Simulation summary

C22H28Cd2Cl2N4O6 (P-1, #2) was studied in r2SCAN+rVV10, where its energy above hull equals 135 meV/atom, its cohesive energy equals 4.68 eV/atom and its density equals 1.82 g/cm³.
a-Ti0.8La0.2O1.16N0.5 in contact with 4H-SiC was studied in r2SCAN with hybrid band edges (remark: a learned potential made the glass), where its hole barrier equals 0.805 eV.
Within r2SCAN+U+rVV10, TlMnGeCl6 (P312, #149) is found to have an energy above hull of 123 meV/atom, a density of 3.61 g/cm³ and a formation energy with spin-orbit coupling of -1.122 eV/atom.
The (101) surface of MgHf2Ir3 (P4/mmm) (15.0 Å film) was studied in HSEsol, where its computed band gap equals 0.0 eV.
Rb3K3HgBr8 (R-3m, #166) was studied in r2SCAN+rVV10, where its quadrupole coupling size (K) equals 1.44 MHz and its highest NQR line (K) equals 0.756 MHz.
The La 3d XPS peak of LaTaO4 (Cmc2_1, #36) (reference: fcc lanthanum, in space group 225) was studied in r²SCAN, where its initial state part of the shift equals -3.28 eV.
La2Cu2SnGe (P-6m2) was studied in r²SCAN, where its reflectance (450 nm) equals 40 %, its reflectance (550 nm) equals 42 %, its reflectance (633 nm) equals 47 % and its reflectance (650 nm) equals 48 %.
Be5Ti (P6/mmm, #191) was studied in LDA, where its density of states within about 0.2 eV of the Fermi level equals 0.316 states/eV per atom, its shear modulus (Hill average) equals 141.9 GPa, its Young's modulus (Hill average) equals 317.6 GPa, its elastic constant C11 equals 303.4 GPa, its elastic constant C12 equals 71.34 GPa and its elastic constant C13 equals 45.76 GPa.
cubic ye'elimite (Ca4Al6O12(SO4)) (I-43m) was studied in r²SCAN, where its energy above hull equals 53 meV/atom, its cohesive energy equals 5.97 eV/atom and its density equals 2.50 g/cm³. When Ca4Al6O12(SO4) (ye'elimite, I4132) is measured, the density is 2.61 g/cm³ (from unit cell, X-ray).
Within r2SCAN+rVV10 with HSE06 band edges, hexagonal CrSb(10-10)/cubic PbS(100) (remark: this method failed a lab check: a barrier's change between two metals on one substrate) is found to have a hole barrier of 0.476 eV.
A complex of a niobium atom occupying a hafnium lattice site and a calcium atom occupying a hafnium lattice site (Nb_Hf–Ca_Hf) in monoclinic HfO2 was studied in HSE06 (remark: the host may rearrange around Ca_Hf(0)), where its binding energy (positive if they attract) (between neutral defects) equals 2.67 eV.
Sc2NiSn6 (Cmmm, #65) was studied in r²SCAN, where its shear modulus equals 44.4 GPa, its Young's modulus equals 111 GPa, its Poisson ratio equals 0.25, its density equals 7.09 g/cm³, its hydrostatic bulk modulus equals 73.1 GPa and its universal anisotropy index equals 0.15.